First-principles data

Rb3Cu3As2 in R-3m (temperature: 600) was studied in self-consistent phonons (a learned potential corrected by PBEsol, on DFT's structure as the potential relaxed it when warm), where its F_vib(600 K) from SCPH with a PBEsol-corrected MLIP equals -234.3 meV per atom, its phonon entropy Sph (600 K, SCPH, PBEsol-corrected machine-learning force field) equals 501.6 J/(mol K) and its lowest dynamically stable temperature from SCPH with a PBEsol-corrected potential equals 0.0 K.